Simulation summary

According to r²SCAN, CdLaSbSn (P4/nmm) has a theoretical density of 7.33 g cm⁻³, a decomposition energy ΔE$_d$ (compound minus competing phases) of 117 meV per atom, a cohesive energy (E$_{coh}$) of 3.35 eV/atom and a Fermi-level density of states of 0.24 per eV per atom.

At the r²SCAN level, SiTe$_2$Ti$_5$ (I4/mcm) shows a theoretical density of 6.32 g cm⁻³, a cohesive energy (E$_{coh}$) of 4.75 eV/atom and a Fermi-level density of states of 1.00 per eV per atom.

At the r²SCAN level, CdUF6 (P21/m) shows a theoretical density of 7.56 g cm⁻³ and a cohesive energy (E$_{coh}$) of 4.94 eV/atom.

At the r²SCAN level, LiIn2 (Cmcm) shows a theoretical density of 5.79 g cm⁻³, a cohesive energy (E$_{coh}$) of 2.33 eV/atom and a Fermi-level density of states of 0.28 per eV per atom.

At the r²SCAN level, As$_2$BKPt$_4$ (P4/mmm) shows a theoretical density of 10.84 g cm⁻³, a cohesive energy (E$_{coh}$) of 4.81 eV/atom and a Fermi-level density of states of 0.24 per eV per atom.

At the GGA-PBEsol level, half-Heusler MgNiSb (F-43m) shows a theoretical density of 6.27 g cm⁻³ and a Fermi-level density of states of 0.48 per eV per atom.

At the GGA-PBE level, TlSe-type GaInSe$_2$ shows a theoretical density of 5.30 g cm⁻³, a decomposition energy ΔE$_d$ (compound minus competing phases) of 61 meV per atom, a cohesive energy (E$_{coh}$) of 3.04 eV/atom and a Fermi-level density of states of 0.03 per eV per atom.

At the GGA-PBEsol level, GeSi$_7$V$_4$ (C2) shows a theoretical density of 5.163 g cm⁻³, a nearest-neighbor distance averaged over all atoms of 2.456 angstrom, a unit-cell parameter a of 4.539 angstrom, a lattice constant b of 7.987 angstrom, a lattice parameter c of 8.393 angstrom and a β (conventional cell) of 90.05 degrees.